Fe2Pt3V, thin film exposing the (110) face, ~8 Å thick ({110} of the parent tetragonal lattice), outermost Fe replaced by Co
functional: r2SCAN
remark: doubtful
magnetic moment: 1.0 Bohr magnetons per atom

CsFeSe3Zr (P2_1/m, monoclinic)
functional: r2SCAN+rVV10
magnetic moment: 0.0 Bohr magnetons per atom

Co2Cu2Al (R-3m), (10-11) surface, 6.6 Å film
functional: HSEsol
magnetic moment: 0.7 Bohr magnetons per atom

Mg2Zn2NiO5 (R-3m)
functional: r2SCAN+U
remark: the magnetic order is undecided
magnetic moment: 0.0 Bohr magnetons per atom

Al2GdHgMg3Y2 (Amm2, orthorhombic)
functional: r2SCAN
magnetic moment: 0.0 Bohr magnetons per atom

Pd5Se2Te8 (Cm, monoclinic)
functional: r2SCAN+rVV10
magnetic moment: 0.0 Bohr magnetons per atom

BaCF2MnO3 (P6_3/m, hexagonal), FM spin arrangement
functional: PBE0-1/3
magnetic moment: 0.6 Bohr magnetons per atom

Br6CoCs2Pb (C2/m, monoclinic)
functional: r2SCAN+U+rVV10
magnetic moment: 0.0 Bohr magnetons per atom

CuSn2 (Fm-3m, cubic)
functional: r2SCAN
magnetic moment: 0.0 Bohr magnetons per atom

Ge2Mn2Zr(100) surface (I4/mmm, tetragonal), film thickness 7.5 Å
functional: r2SCAN+rVV10
magnetic moment: 1.5 Bohr magnetons per atom

Fe5Rh4Ir (P4/mmm)
functional: r2SCAN
magnetic moment: 2.2 Bohr magnetons per atom

As2FeZr6 (P-62m, hexagonal)
functional: r2SCAN
magnetic moment: 0.0 Bohr magnetons per atom